First-principles data

[r²SCAN] triclinic CoMg2Y(010) [P-1], Y termination above MgCo: tensile surface stress τ averaged over in-plane directions = 0.2 N/m
[r²SCAN] cubic TaHf3N(110) [Pm-3m], half a plane of Hf termination above HfTaN: tensile surface stress τ averaged over in-plane directions = 1.7 N/m
[r²SCAN] orthorhombic Sn4Mn4La3(011) [Immm], La termination above Mn, Sn, Sn and Mn: tensile surface stress τ averaged over in-plane directions = 0.4 N/m
[r²SCAN] orthorhombic Mg2Y4C(010) [Cmmm], Mg termination above Y: tensile surface stress τ averaged over in-plane directions = 0.1 N/m
[r²SCAN] cubic GaSc3N(110) [Pm-3m], half a plane of Sc termination above ScGaN: tensile surface stress τ averaged over in-plane directions = 1.9 N/m
[r²SCAN] rhombohedral Al7Ag2Ca2Sr(0001) [R-3m], half a plane of Al termination above Ca: tensile surface stress τ averaged over in-plane directions = 1.5 N/m
[r²SCAN] hexagonal sodium phosphide(10-10) [P63/mmc], half a plane of Na termination above Na2P: tensile surface stress τ averaged over in-plane directions = 0.7 N/m
[r²SCAN] monoclinic Sc6SeS5(131) [C2/m], Sc termination above Sc4SeS5: tensile surface stress τ averaged over in-plane directions = 2.4 N/m
[r²SCAN] Nb3P [I-4], (110) surface, ending in Nb over Nb, Nb and P: tensile surface stress τ averaged over in-plane directions = 1.5 N/m
[r²SCAN] orthorhombic Ga6Co5(101) [Immm], half a plane of Co termination above 2 Ga: tensile surface stress τ averaged over in-plane directions = 1.2 N/m
[r²SCAN] alpha-ThSi2-type LaGe2 [I41/amd], (103) surface, ending in Ge over LaGe: tensile surface stress τ averaged over in-plane directions = 1.3 N/m
[r²SCAN] monoclinic AlAgSeS(010) [Cc], AgSe termination above Al: tensile surface stress τ averaged over in-plane directions = 0.5 N/m
[r²SCAN] B2 AlIr(110) [Pm-3m], AlIr termination above AlIr: tensile surface stress τ averaged over in-plane directions = 5.0 N/m
[r²SCAN] monoclinic Nb5TiC5(001) [C2/m], half a plane of Nb termination above NbC: tensile surface stress τ averaged over in-plane directions = 1.8 N/m
[r²SCAN] Y2RhSi3 [P63/mmc], (10-11) surface, ending in Rh over 3 Si and 4 Y: tensile surface stress τ averaged over in-plane directions = 1.0 N/m
[r²SCAN] BaAl2Si2 [I4/mmm], (103) surface, ending in Al over Si: tensile surface stress τ averaged over in-plane directions = 0.9 N/m
[r²SCAN] Sc2Rh5P2 [P4/mmm], (001) surface, ending in half a plane of Sc over P: tensile surface stress τ averaged over in-plane directions = 1.9 N/m
[r²SCAN] Ni2In-type NiMnGe(0001), half a plane of Mn termination above NiGe: tensile surface stress τ averaged over in-plane directions = 1.9 N/m
[r²SCAN] LaIr2GaP [P4/nmm], (100) surface, ending in LaIr2GaP over LaIr2GaP: tensile surface stress τ averaged over in-plane directions = 3.0 N/m
[r²SCAN] monoclinic AgLa2Si2(010) [C2/m], AgLa2Si2 termination above AgLa2Si2: tensile surface stress τ averaged over in-plane directions = 0.7 N/m
[r2SCAN+U] orthorhombic TiIn2O3(100) [Pnma], O termination above O and In: tensile surface stress τ averaged over in-plane directions = -0.2 N/m